Calculated properties

At the PBE+U level, Fe$_{2}$GaAsO$_{6}$ (space group R3, No. 146) shows a unit cell volume (hexagonal axes) of 329.7 Å³, a number of formula units Z of 3 and a volume per atom of 10.99 Å³.
At the r²SCAN+rVV10 level, MnRu (space group Pm-3m, No. 221) shows a volume of the unit cell (Z = 1) of 26.56 Å³ and a volume per atom of 13.28 Å³.
According to r²SCAN, Zr$_{4}$NbPd$_{3}$ (space group P4/mmm, No. 123) has a volume of the unit cell of 151.4 Å³ and a number of atoms in the cell of 8.
At the r²SCAN level, MgGa$_{2}$SiAs$_{4}$ (space group I-42m, No. 121) shows a volume of the unit cell of 369.7 Å³ and a number of atoms in the cell of 16.
According to rigid-ion Morse (force field), perovskite gadolinium scandium oxide has a conventional cell volume (20 atoms) of 254.0 Å³.
According to TM, dititanium nitride (space group P-3m1, No. 164) has a unit cell volume (Z = 1) of 37.00 Å³.
At the r²SCAN level, CuAgCl$_{2}$ (space group P-4m2, No. 115) shows a conventional cell volume of 90.01 Å³ and a number of atoms in the cell of 4.
According to GGA-PBE, InAl$_{5}$N$_{3}$As$_{3}$ (space group P3m1, No. 156) has a volume of the conventional unit cell (Z = 1) of 203.7 Å³.
According to r²SCAN+rVV10, In2(CN2)3 (space group R-3c) has a conventional cell volume (hexagonal axes, 66 atoms) of 917.4 Å³.
At the r²SCAN level, CaCu$_{3}$Se$_{3}$ (space group R-3, No. 148) shows a unit cell volume (hexagonal axes, 42 atoms) of 850.5 Å³.
According to r²SCAN, TiNbB$_{4}$ (space group P6/mmm, No. 191) has a unit cell volume (6 atoms) of 53.16 Å³.
According to r²SCAN, HfTiSi (space group Ima2) has a unit cell volume (Z = 4) of 204.6 Å³ and a volume per atom of 17.05 Å³.
At the GGA-PBEsol level, NaLiBi$_{2}$O$_{6}$ (space group R3, No. 146) shows a cell volume (hexagonal axes, 30 atoms) of 378.9 Å³ and a volume per atom of 12.63 Å³.
According to SCAN, indium monoiodide (space group F-43m, No. 216) has a cell volume of 482.4 Å³ and a number of atoms in the cell of 8.
According to r²SCAN, Sc2ZrNiCu2Al3 (space group Amm2) has a conventional cell volume (18 atoms) of 292.4 Å³.
According to r²SCAN+rVV10, Ba2CuO2I (space group C2/m) has a unit cell volume (Z = 2) of 350.0 Å³.